DFT results

Formula	Symmetry	Functional	Re(ε) at 633 nm	ε_2 at 633 nm
Au5SnSi	P4/mmm	r2SCAN	-16	23
Pd2Pt4Au	C2/m	r2SCAN	-22	20
ScYSbTe	#160	r²SCAN+rVV10	8.3	9.0